formula & space group & method & result \\
\hline
HgMg$_{3}$S$_{3}$Te & R3m, rhombohedral & PET-OMat-S (machine-learned potential) & cell volume (hexagonal axes) 629.8 Å³; number of atoms in the cell 24; volume per atom 26.24 Å³ \\
Sn3O5Te & P21/m & r2SCAN+rVV10 & unit cell volume 1132 Å³; number of atoms in the cell 72 \\
B2 CoGa & - & DFT-PBEsol & volume of the unit cell (2 atoms) 22.90 Å³ \\
Ca$_{3}$Ga$_{2}$P$_{4}$ & C2/c, monoclinic & MACE-MPA-0 (machine-learned potential) & cell volume V 814.1 Å³; number of formula units Z 4 \\
W$_{2}$SSe$_{3}$ & Pmn2$_{1}$, orthorhombic & GFN1-xTB (tight binding) & unit cell volume 220.3 Å³; number of formula units Z 2 \\
Hg5Se3Te2 & Imm2 & DFT-HSE06 & volume of the conventional unit cell 634.7 Å³; number of atoms in the cell 20; volume per atom 31.73 Å³ \\
SnSi$_{3}$ & C2/m, monoclinic & r2SCAN0 & unit-cell volume (16 atoms) 369.4 Å³ \\
LaCsSeTe & R3m, rhombohedral & AM05 & volume of the unit cell (hexagonal axes, Z = 3) 468.3 Å³ \\
SrPb2 & P-3m1 & vdW-DF2 & cell volume V (Z = 1) 117.3 Å³ \\
Sn$_{5}$Si$_{3}$ & P-43m, cubic & GFN1-xTB (tight binding) & volume of the unit cell 231.4 Å³; number of atoms in the cell 8 \\
ScAuAg & I4mm, tetragonal & PET-OMat-S (machine-learned potential) & unit cell volume (Z = 2) 112.9 Å³ \\
In$_{3}$GaAl$_{6}$As$_{6}$Sb$_{4}$ & C2, monoclinic & PET-OMAD-S (machine-learned potential) & volume of the conventional unit cell (40 atoms) 1075 Å³ \\